Simulation summary

A statistically disordered mixed crystal of LaV₀.₂₅Pd₀.₇₅O₃ (space group P2₁/c, no. 14) was studied in r2SCAN+U (remark: The cell didn't keep the structure that is given, since it was strained by 6%, so its values are those of a distorted form), where its average V–O bond length equals 1.89 Å and its average Pd–O bond length equals 2.05 Å.